formula, space group, method, result
Ru₂IrCuAl₄, "Pmmm, No. 47", PBE, cell volume V (Z = 1) 108.3 Å³
Co₂ZnGa, "I4/mmm, No. 139", PBEsol, cell volume V (16 atoms) 188.9 Å³
ScIn₄GaN₆, "C2/m, No. 12", MACE-MPA-0 (machine-learned potential), cell volume V 294.3 Å³; number of formula units Z 2
TiZr₃, "Pm-3m, No. 221", EAM (force field), cell volume V 86.82 Å³; number of formula units Z 1
MoN, "Pnma, No. 62", MACE-MPA-0 (machine-learned potential), cell volume V (8 atoms) 79.68 Å³
epsilon-Fe, -, LDA, cell volume V 19.09 Å³; number of atoms in the cell 2
hcp Cd, -, PBEsol, cell volume V (2 atoms) 41.79 Å³
Pd₅Cu₂Sb, "I4/mmm, No. 139", r2SCAN, cell volume V 234.7 Å³; number of formula units Z 2
Y₂IrSi, "Amm2, No. 38", r2SCAN, cell volume V (Z = 2) 175.9 Å³
In₅PAs₄, "I-4m2, No. 119", PBEsol, cell volume V (20 atoms) 553.7 Å³
MgZnHf₂O₆, "R3, No. 146", r2SCAN+rVV10, cell volume V (hexagonal axes) 341.9 Å³; number of formula units Z 3
Na₂In₂GeS₆, "Cc, No. 9", r2SCAN, cell volume V 1133 Å³; number of formula units Z 4; volume per atom 25.74 Å³